r2SCAN meta-GGA gives AlV3N4 in P63/mmc a G-modulus of 272 GPa and a Young's modulus of elasticity of 642 GPa.